Y₃InO₆ [R3̄, #148]; r2SCAN; bulk modulus B: 153 GPa
Zr3Pt3ZnAl2 [Amm2]; r2SCAN; bulk modulus B: 165 GPa
Sc₂Mg₂Pd₃ [R3̄m, #166]; r2SCAN; bulk modulus B: 87 GPa
KTlH₂I₄ [I422, #97]; PBEsol; bulk modulus B: 13 GPa
Ba₃Nb₄O₁₂ [Im3̄m, #229]; r2SCAN; bulk modulus B: 192 GPa
Ta3Ru2Al [P4/mmm]; SevenNet-l3i5 (machine-learned potential); bulk modulus B: 194 GPa
TaWSi₂ [Amm2, #38]; PET-OMat-S (machine-learned potential); bulk modulus B: 211 GPa
RuS [P6₃/mmc, #194]; r2SCAN; bulk modulus B: 199 GPa
Sc6IrSb2 [P-62m]; r2SCAN; bulk modulus B: 83 GPa
CaAl2Si2-type BaMg₂As₂; r2SCAN+rVV10; bulk modulus B: 51 GPa
spiroffite (Mn₂Te₃O₈); r2SCAN+rVV10; bulk modulus B: 49 GPa
Ag2Zr3OF12 [R-3m]; r2SCAN; bulk modulus B: 82 GPa
CaPtAu [Imma, #74]; r2SCAN; bulk modulus B: 121 GPa
Ti₂Ir₂Co₂CdGa [P4̄m2, #115]; r2SCAN (remark: doubtful: the run may have ended in a false, metastable or unconverged electronic or spin state); bulk modulus B: 212 GPa
ordered FeSi₄As₁.₅P₂.₅ [P1, #1]; SevenNet-l3i5 (machine-learned potential); bulk modulus B: 97 GPa
Sr3Rh4Al12 [P63/mmc]; r2SCAN; bulk modulus B: 107 GPa